DFT (r2SCAN) run on BaPdSn in Pnma finished: unit-cell volume (12 atoms) = 322.4 Å³
DFT (PBEsol) run on AgMgPtSc in #216 finished: unit-cell volume = 275.7 Å³, number of formula units Z = 4
rev-vdW-DF2 run on As2Sn2Te5 in #164 finished: unit-cell volume = 268.5 Å³, number of atoms in the cell = 9, volume per atom = 29.83 Å³
DFT (r2SCAN) run on AgCaSr in #107 finished: unit-cell volume (6 atoms) = 204.5 Å³
PET-OMAD-S (machine-learned potential) run on orthorhombic nickel germanide in #62 finished: unit-cell volume = 104.8 Å³, number of formula units Z = 4
DFT (r2SCAN) run on RuScZr in #47 finished: unit-cell volume (12 atoms) = 230.0 Å³
r2SCAN+rVV10 run on B3CCs2N2Sr in #5 finished: unit-cell volume (18 atoms) = 490.9 Å³
vdW-DF-cx run on magnesium germanium arsenide in #33 finished: unit-cell volume = 410.8 Å³, number of formula units Z = 4
r2SCAN+D3(BJ) run on C12H8AgN5O3 in #5 finished: unit-cell volume (Z = 2) = 618.0 Å³
DFT (r2SCAN) run on C12Lu2Zr11 in #147 finished: unit-cell volume (75 atoms) = 1039 Å³, volume per atom = 13.85 Å³
vdW-DF2 run on AsF5ORb2 in #107 finished: unit-cell volume = 327.8 Å³, number of formula units Z = 2
PBE0 run on magnesium hafnate in #155 finished: unit-cell volume (hexagonal axes, 30 atoms) = 344.7 Å³
DFT (PBEsol) run on HfO3Zn in #62 finished: unit-cell volume (20 atoms) = 223.0 Å³
DFT (r2SCAN) run on iridium in #225 finished: unit-cell volume (104 atoms) = 1513 Å³
HSEsol run on Ge15IPbSb31Zn16 in #1 finished: unit-cell volume (Z = 1) = 1814 Å³
DFT (r2SCAN) run on MgZr4C2Bi in P-6m2 finished: unit-cell volume = 152.2 Å³, number of atoms in the cell = 8
vdW-DF run on AsGa2P in #26 finished: unit-cell volume = 190.1 Å³, number of formula units Z = 2
PET-OMat-S (machine-learned potential) run on InNi3Pd3Sn in #25 finished: unit-cell volume = 128.8 Å³, number of atoms in the cell = 8
optB88-vdW run on Fe2(SeO3)3 in P63/m finished: unit-cell volume (28 atoms) = 397.9 Å³
PBE+D3(BJ) run on molybdenum dioxide in #194 finished: unit-cell volume (6 atoms) = 68.40 Å³
r2SCAN+rVV10 run on magnesium hexafluorostannate in #148 finished: unit-cell volume (hexagonal axes) = 304.3 Å³, number of formula units Z = 3
optB88-vdW run on HfInPd2 in #225 finished: unit-cell volume (Z = 4) = 286.9 Å³, volume per atom = 17.93 Å³
rev-vdW-DF2 run on NbSe4W in #8 finished: unit-cell volume = 252.4 Å³, number of formula units Z = 2
r2SCAN+rVV10 run on YBi7S12 in P21/m finished: unit-cell volume = 977.2 Å³, number of atoms in the cell = 40
DFT (PBEsol) run on AuNb2 in #140 finished: unit-cell volume (Z = 4) = 214.7 Å³, volume per atom = 17.89 Å³
BEEF-vdW run on CaLaPtRh in #38 finished: unit-cell volume (8 atoms) = 193.3 Å³
hybrid DFT (HSE06) run on F6MgPb in #148 finished: unit-cell volume (hexagonal axes, Z = 3) = 360.6 Å³, volume per atom = 15.02 Å³
hybrid DFT (HSE06) run on Ti4CuAl5 in P-6m2 finished: unit-cell volume = 159.3 Å³, number of atoms in the cell = 10, volume per atom = 15.93 Å³
DFT (PBEsol) run on Co4FeGa2Zn in #123 finished: unit-cell volume (8 atoms) = 89.75 Å³
hybrid DFT (HSE06) run on Al5As2BNP3 in #6 finished: unit-cell volume = 211.2 Å³, number of formula units Z = 1
DFT (r2SCAN) run on La2Ir3CuGe4 in P-4m2 finished: unit-cell volume (10 atoms) = 187.5 Å³
DFT (PBE) run on GaLi in #227 finished: unit-cell volume (Z = 8) = 249.1 Å³